r²SCAN+U and HSE06 run on Zn2CoO4 (P4122) finished: highest thickness-shear piezoelectric coupling K² = 0.0 %, highest e_31,f under substrate clamping = 0.03 C/m2, largest piezoelectric energy harvesting (PEH) figure of merit = 0.01 GPa
r²SCAN run on ZrPt5As (P4/mmm) finished: main component V_zz of the EFG tensor at Zr = -0.64 ×10²¹ V/m², Zr quadrupolar asymmetry parameter η_Q = 0.00, Zr quadrupolar coupling constant C_Q (absolute value) = 2.74 MHz, highest ν_NQR(Zr) = 0.822 MHz, main component V_zz of the EFG tensor at As = 4.19 ×10²¹ V/m², As quadrupolar asymmetry parameter η_Q = 0.00
r²SCAN with HSE06 band edges run on Ba2InGaO5 (Imma), K on Ba's site, in the growth that favours it most (remark: further charges may be stable) finished: E_f(q = +1, E_F = E_VBM) = 2.37 eV, E_f(q = 0, E_F = E_VBM) = 1.42 eV, E_f(q = -1, E_F = E_VBM) = 1.74 eV
HSE06 run on GdSn₂₂NbO₄₈ (Cmm2, orthorhombic) finished: calculated band gap = 3.04 eV
HSE06 run on Cs₄RbKAs₂ (P6̄m2, hexagonal) finished: calculated minimum direct energy gap = 0.82 eV, calculated E_gap with SO coupling = 0.55 eV
HSE06 run on Nb7Se12 (C2/m) finished: calculated band gap = 0.00 eV
r²SCAN run on Sc₂FeCo₅B₂ (P4/mbm, tetragonal) finished: μ_0M_s = 0.52 T, P(E_F) = 28 %
r²SCAN run on CaPd6Sn4 (P-6m2) finished: single-crystal elastic constant C11 = 148 GPa, single-crystal elastic constant C12 = 115 GPa, single-crystal elastic constant C13 = 99.5 GPa, single-crystal elastic constant C33 = 140 GPa, single-crystal elastic constant C44 = 29.0 GPa
r²SCAN+U run on Co(BF4)F (C2/c) finished: hole effective mass along [001] = 2.8 m0
r²SCAN run on Sr2AgIrO6 (P-1) finished: main component V_zz of the EFG tensor at Ag = -5.55 ×10²¹ V/m²
r²SCAN+rVV10 run on amorphous Sb13As6Ge6Se75 (remark: a learned potential made the glass) finished: density = 4.59 g/cm3
PBEsol run on Sr3Zn (P4/mmm), +3% biaxial strain in the (001) plane finished: mean atomic volume = 40.6 Å³/atom